r2SCAN meta-GGA run on crystalline VZrN2 on amorphous HfO2 with 2 O/nm² between them (remark: a learned potential made the glass) finished: Φm,vac (separated metal slab) = 4.746 eV, unrelaxed work of separation = 3.946 J m⁻²
DFT (PBEsol) run on Ba1 Ca3 Ge4 O12 (Pm, monoclinic), -3.6% biaxial strain in the (100) plane finished: avg. in-plane stress (+ = tension) = -14.68 GPa
r²SCAN+rVV10 run on Br5 Cl1 K2 Tc1 (I4mm, tetragonal) finished: electron eff. mass (ab plane) = 2.2 m_e, me*[001] = 1.2 m_e
r²SCAN, quasi-harmonic to first order run on Mn-Fe-Al compound Mn2Fe3Al4 (I4/mmm, tetragonal) finished: average linear CTE at 300 K (r2SCAN) = 11.6 ×10⁻⁶ K⁻¹, average linear thermal expansion coefficient from 300 to 1000 K calculated with r2SCAN = 12.7 ×10⁻⁶ K⁻¹, mode-averaged Grüneisen parameter at 300 K calculated with the r²SCAN functional = 1.41, (∂P/∂T)_V at 300 K (r2SCAN) = 4.03 MPa/K
r2SCAN meta-GGA run on zinc molybdenum oxide (Zn2Mo3O8) (P63mc, hexagonal) finished: hole polaron binding energy (Fröhlich model) = 351 meV
r2SCAN meta-GGA run on erbium rhodium boride (ErRh3B) (Pm-3m, cubic) finished: mean Bader effective charge QB of Er = 1.67 e, mean Bader effective charge QB of Rh = -0.54 e, mean Bader effective charge QB of B = -0.05 e
r2SCAN meta-GGA run on zincblende beryllium selenide, (110)-oriented surface finished: surface energy σ = 0.6 J m⁻²
r²SCAN+rVV10 run on europium indium bromide (EuInBr3) (Cmcm, orthorhombic) finished: magnetic moment per atom = 1.4 μB/atom
HSE06 hybrid DFT run on Co-Ni-Cu compound Co6NiCu3 (P3m1, trigonal), manganese at the copper position (Mn_Cu) (site 2 of 3), 16.7% Mn finished: D(E) averaged from about 0.4 eV below to about 0.4 eV above EF = 0.332 states/eV per atom, DOS spin polarization near EF = -30.04 %, net spin magnetization integrated over the cell = 29.19 Bohr magnetons, max. atomic spin moment ms = 3.906 Bohr magnetons
r2SCAN meta-GGA run on V-Rh-Ga compound VRh4Ga3 (P4/mmm, tetragonal) finished: vanadium 3d density of states at the Fermi energy per eV per vanadium atom = 0.87, rhodium 4d density of states at the Fermi energy per eV per rhodium atom = 0.34, gallium 4s density of states at the Fermi energy per eV per gallium atom = 0.014, gallium 4p density of states at the Fermi energy per eV per gallium atom = 0.12
MACE-MPA-0 (machine-learned potential) run on Au-Cu compound Au5Cu (P4/mmm, tetragonal) finished: lowest zone-center optical phonon frequency (negative if imaginary) = 35.81 cm^-1
DFT (PBEsol) run on Br2 Cs2 O1 Rb2 (I4/mmm, tetragonal) finished: calculated E_gap = 0.3 eV